Compound	Space group	System	Theory	Change of enthalpy from crystal to melt at 1150 K, by ab initio dynamics [kJ/mol]	Change of volume from crystal to melt at 1150 K, by ab initio dynamics [%]	Density of the melt at 1150 K, by ab initio dynamics [g/cm³]	Mean diffusion coefficient of the melt's atoms at 1150 K, by ab initio dynamics [10⁻⁵ cm²/s]	Density of states at the Fermi level of the melt at 1150 K, by ab initio dynamics [per eV and atom]	Volume of the crystal at 1150 K, by ab initio dynamics [Å³ per atom]
CaGa6Rh	P4/mmm	temperature: 1150, phases: both	DFT (r2SCAN)	135.2	4.8	5.63	2.0	0.41	19.75